Crystal, Space group, Method, Result
Sr4GeS5, "I4, #79", hybrid DFT (HSE06), volume of the unit cell 530.2 Å³; number of formula units Z 2
CaLaCoN2, "Pnma, #62", DFT (r2SCAN), unit cell volume 331.0 Å³; number of atoms in the cell 20
BaCa4Mg, "P4/mmm, #123", r2SCAN+SOC, conventional cell volume 256.7 Å³; number of atoms in the cell 6
SrCrF6, R-3m, DFT (LDA), "conventional cell volume (hexagonal axes, 24 atoms) 275.5 Å³"